DFT results

Co2O5P [C2/c] by r2SCAN → B0 160 GPa
PtTeS/SnSb2Te4 bilayer by r²SCAN+rVV10 with HSE06 band edges (remark: unreliable, as it has next to no gap) → conduction band step from SnSb2Te4 to PtTeS -0.249 eV
FeMgO4V [P4_1] by r2SCAN → Curie–Weiss temperature -138 K, spin-wave bandwidth 179 meV
F2HPS [P2_1/c] by r²SCAN+rVV10 → S-site Vzz 16.3 ×10²¹ V/m², electric field gradient asymmetry η at the sulfur nucleus 0.15, S NQCC (absolute value) 27.3 MHz, highest S NQR frequency 13.7 MHz
F7ScSr2 [P2_1/c], at 300 kelvin by r2SCAN → phonon frequency below which 50% of the heat is carried 50 1/cm, phonon frequency below which 90% of the heat is carried 156 1/cm
Na2Cu3Ge4O12 [P-1] by r2SCAN (remark: without LO-TO splitting) → highest phonon wavenumber at q = 0 (without LO–TO splitting) 884 1/cm
Cl2HK [R-3m] by LDA → εs 6
BaFeH8Mg2 [P-3m1], 57Fe nuclear gamma resonance (NGR) spectrum by r2SCAN → isomer shift at Fe nuclei relative to bcc Fe -0.04 mm/s, Fe quadrupole splitting -0.09 mm/s, Fe-site Vzz -0.57 ×10²¹ V/m², electric field gradient asymmetry η at the iron nucleus 0.00
Ag8Al4La [I4/mmm] by r2SCAN → imaginary part of the interband dielectric function at 0.5 eV 70, imaginary part of the interband dielectric function at 0.75 eV 46, imaginary part of the interband dielectric function at 1 eV 35, imaginary part of the interband dielectric function at 1.25 eV 37, imaginary part of the interband dielectric function at 1.5 eV 28, imaginary part of the interband dielectric function at 2 eV 16
Na2Ni(SO4)2·4H2O [P21/c], (010) surface, ending in O over O, S (out of SO), OH, O (out of SO), H, OH and Na by r²SCAN+U → local moment on the nickel atoms nearest the surface 1.70 μ_B
Cu6S8WZr [F-43m], at 300 kelvin by r2SCAN → cubic-to-harmonic force ratio in percent at classical thermal displacements 18, four-phonon percentage of the total scattering rate of heat-carrying phonons 12, Wigner coherence term as a percentage of total κL 6
Cu2GeHgS2Se2 [C2], La substitutional on Hg (La_Hg) by HSE06 → transition level ε(+1/0) measured from the VBM 0.76 eV, transition level ε(+1/0) measured down from the CBM 0.00 eV
BaMg3Zn [P2_1/m] by r2SCAN → Zn NQCC (absolute value) 7.74 MHz, highest Zn NQR frequency 2.31 MHz
Co2SnZr2 [Cmmm] by r2SCAN → theoretical E_gap with SO coupling 0.00 eV
AgMo2O8Y [C2/m] by r2SCAN → stiffness coefficient c46 7.4 GPa
CuFe2Pd4Pt [Cmmm], under 12 GPa pressure by r2SCAN → d_max from Pt to its first coordination shell 2.706 angstrom, relative change in volume ΔV/V0 -5.358 %